{"compound": "orthorhombic HfPdSi", "space_group": "No. 62", "system": "scandium atom occupying a hafnium lattice site, 1-in-8 replacement", "method": "hybrid DFT (HSE06)", "calculated gap between filled and empty levels [eV]": 0.000}
{"compound": "monoclinic Pb7S3SeTe3", "space_group": "No. 8", "system": "neutral lead on the sulfur site (site 3 of 3), 42-atom supercell", "method": "DFT (r2SCAN)", "calculated gap between filled and empty levels [eV]": 0.094}
{"compound": "hexagonal Ti2Cl3Br3", "space_group": "No. 189", "system": "neutral chlorine interstitial, 24-atom supercell", "method": "HSE06+D3(BJ)", "calculated gap between filled and empty levels [eV]": 0.000}
{"compound": "monoclinic Ga5Al3As2Sb6", "space_group": "No. 6", "method": "DFT-PBEsol", "calculated gap between filled and empty levels [eV]": 0.000}
{"compound": "monoclinic Ga6NP3As2", "space_group": "No. 6", "system": "silicon atom occupying a gallium lattice site (site 5 of 6), 1-in-12 replacement", "method": "hybrid DFT (HSE06)", "calculated gap between filled and empty levels [eV]": 0.000}
{"compound": "trigonal Sn3GeSi2", "space_group": "No. 156", "method": "hybrid DFT (HSE06)", "calculated gap between filled and empty levels [eV]": 0.163}
{"compound": "rhombohedral OsTlO3", "space_group": "No. 148", "system": "neutral thallium on the osmium site, 40-atom supercell", "method": "BLYP", "remark": "doubtful: the cells may be in different spin or electronic states, so their differences needn't come from the stated change", "calculated gap between filled and empty levels [eV]": 0.000}
{"compound": "Mg3Nb6O11", "space_group": "P-3m1", "system": "Re substituting for Nb, 1 in 12", "method": "DFT-PBEsol", "calculated gap between filled and empty levels [eV]": 0.130}
{"compound": "trigonal In2Al4N5As", "space_group": "No. 156", "system": "neutral aluminum interstitial, 48-atom supercell", "method": "BEEF-vdW", "calculated gap between filled and empty levels [eV]": 0.000}
{"compound": "KAuTe", "space_group": "P63/mmc", "system": "As substituting for Te, 1 in 8", "method": "DFT-PBEsol", "calculated gap between filled and empty levels [eV]": 0.000}
{"compound": "monoclinic In4Ga3As7", "space_group": "No. 8", "system": "lead atom occupying an indium lattice site (site 3 of 4), 1-in-12 replacement", "method": "DFT (r2SCAN)", "calculated gap between filled and empty levels [eV]": 0.000}
{"compound": "In4NP2As", "space_group": "Amm2", "system": "neutral As vacancy, 32-atom cell", "method": "hybrid DFT (HSE06)", "calculated gap between filled and empty levels [eV]": 0.000}
{"compound": "orthorhombic CaMn2NAs", "space_group": "No. 63", "system": "neutral vacant nitrogen site, 30-atom supercell", "method": "DFT-PBEsol", "remark": "doubtful: the moment doesn't fit the electron count, so bands are partly filled on this k-mesh", "calculated gap between filled and empty levels [eV]": 0.000}
{"compound": "alpha-tellurium dioxide", "system": "phosphorus atom occupying an oxygen lattice site, dopant: P, 6.25%", "method": "DSH", "calculated gap between filled and empty levels [eV]": 1.529, "net spin moment of the cell [μB]": 1, "largest spin moment on one atom [μB]": 0.492}
{"compound": "tetragonal zinc silicate (Zn2SiO4)", "space_group": "No. 122", "system": "tellurium atom occupying a zinc lattice site, 1-in-8 replacement", "method": "hybrid DFT (HSE06)", "calculated gap between filled and empty levels [eV]": 2.614}
{"compound": "wolframite-type zinc tungstate", "system": "silver atom occupying a zinc lattice site, 1-in-4 replacement", "method": "DD-RSH-CAM", "calculated gap between filled and empty levels [eV]": 3.038, "net spin moment of the cell [μB]": 1, "largest spin moment on one atom [μB]": 0.651}
{"compound": "diindium pentatelluride(I)", "system": "silicon atom occupying an indium lattice site (site 2 of 2), dopant: Si, 25%", "method": "BEEF-vdW", "calculated gap between filled and empty levels [eV]": 0.000}
{"compound": "monoclinic HfZrTiPd2Ni2As4", "space_group": "No. 6", "system": "neutral vacant hafnium site, 44-atom supercell", "method": "r²SCAN+SOC", "calculated gap between filled and empty levels [eV]": 0.000}
{"compound": "trigonal InGa6AlN8", "space_group": "No. 156", "system": "neutral nitrogen interstitial, 48-atom supercell", "method": "DFT-PBEsol", "calculated gap between filled and empty levels [eV]": 0.000}
{"compound": "stannite copper zinc germanium selenide", "system": "sodium atom occupying a germanium lattice site, 1-in-4 replacement", "method": "hybrid DFT (HSE06)", "remark": "doubtful: a missing or small moment may come from starting with too little spin, or none", "calculated gap between filled and empty levels [eV]": 0.000}
{"compound": "In8PAs6Sb", "space_group": "Cm", "system": "neutral As vacancy (site 4 of 6), 32-atom cell", "method": "hybrid DFT (HSE06)", "calculated gap between filled and empty levels [eV]": 0.000}
{"compound": "trigonal BaOsTeO6", "space_group": "No. 149", "method": "M11", "calculated gap between filled and empty levels [eV]": 6.924, "largest spin moment on one atom [μB]": 1.670}
{"compound": "trigonal Sr2MgS3", "space_group": "No. 164", "system": "neutral vacant magnesium site, 24-atom supercell", "method": "DD-PBE0", "calculated gap between filled and empty levels [eV]": 0.000, "net spin moment of the cell [μB]": 1.987, "largest spin moment on one atom [μB]": 0.192}
{"compound": "trigonal Sn2As2Te5", "space_group": "No. 164", "method": "DFT (LDA)", "calculated gap between filled and empty levels [eV]": 0.089, "calculated widest gap near the Fermi level [eV]": 0.223}